PbZrSiO5 (C2/c)
functional: DFT-r2SCAN
total magnetic moment per formula unit: 0.00 μB

LaMn2Ag3 (P6/mmm)
functional: DFT-PBEsol
remark: another spin order may be lower
total magnetic moment per formula unit: 7.15 μB

NbTeICl2 (P-1)
functional: r2SCAN+D4
total magnetic moment per formula unit: 0.00 μB

LiTlCuF6 (P-31c)
functional: DFT-r2SCAN
total magnetic moment per formula unit: 0.00 μB